First-principles data

With r²SCAN+rVV10, we obtain for the Ta (111)–monolayer WS<sub>2</sub> interface an unrelaxed work of adhesion of 1.719 J/m^2, an interfacial separation d<sub>int</sub> of 1.967 Å, a work function Φ of the contact of 3.893 eV and a change in E<sub>vac</sub> after adding the 2D layer of 0.524 eV.

Calculations on the Tl (0001)–monolayer MoSSe (S side down) interface with r²SCAN+rVV10 yield an unrelaxed work of adhesion of 0.515 J/m^2, an interfacial separation d<sub>int</sub> of 3.038 Å, a work function Φ of the contact of 3.582 eV and a change in E<sub>vac</sub> after adding the 2D layer of 0.310 eV.

Calculations on the NiSi<sub>2</sub> (111)–monolayer α-In<sub>2</sub>Se<sub>3</sub> (tetrahedral In down) interface with r²SCAN+rVV10 yield an unrelaxed work of adhesion of 0.287 J/m^2, an interfacial separation d<sub>int</sub> of 3.21 Å, a work function Φ of the contact of 4.74 eV and a change in E<sub>vac</sub> after adding the 2D layer of 1.15 eV.

Calculations on the Ti (0001)–monolayer HfSe<sub>2</sub> interface with r²SCAN+rVV10 (remark: the sheet didn't stay whole) yield an unrelaxed work of adhesion of 2.53 J/m^2, an interfacial separation d<sub>int</sub> of 2.07 Å, a work function Φ of the contact of 4.74 eV and a change in E<sub>vac</sub> after adding the 2D layer of 0.0447 eV.